Simulation summary

compound & space group & case & method & remark & result \\
\hline
ScPd7Ge2 & I4/mmm & - & r2SCAN & - & average atomic basin volume of scandium from Bader analysis 10.0 Å^3; average atomic basin volume of palladium from Bader analysis 17.9 Å^3; average atomic basin volume of germanium from Bader analysis 12.9 Å^3 \\
Na$_2$ZrSnS$_4$ & P2/c, No. 13 & - & r2SCAN+rVV10 & - & atomic volume 21.8 Å3/atom \\
perovskite PrScO$_3$ (001)/cubic InP (110) interface & - & - & r2SCAN+rVV10 with HSE06 band edges & 4f levels left out & valence band lineup (PrScO$_3$ measured from InP) -2.42 eV; conduction band lineup (PrScO$_3$ measured from InP) 2.26 eV \\
Pd(001) on SrF2(111) (fluorite structure) & - & - & r2SCAN+rVV10 & - & interfacial distance 2.33 Å \\
CdPdF6 & R-3 & O on F's site & r2SCAN with HSE06 band edges & - & (0/+) donor level above the valence band 1.21 eV; (0/+) donor level below the conduction band 2.88 eV; (-/0) acceptor level above the valence band 3.32 eV; (-/0) acceptor level below the conduction band 0.76 eV \\
Mg$_2$CuAuAs$_2$ & Pm, No. 6 & - & r2SCAN & - & nearest-neighbour Cu–As distance 2.50 Å; nearest-neighbour Mg–Cu distance 2.57 Å; nearest-neighbour Au–As distance 2.64 Å; nearest-neighbour Mg–Au distance 2.64 Å \\
CsPrW$_2$O$_8$ & C2/c, No. 15 & - & r2SCAN & - & nearest-neighbour W–O distance 1.77 Å; nearest-neighbour Pr–O distance 2.42 Å; nearest-neighbour Cs–O distance 3.00 Å \\
VCo$_{10}$B$_3$ & Fm$\bar{3}$m, No. 225 & - & r2SCAN+SOC & - & orbital moment of V for a-axis magnetisation -0.012 μ_B \\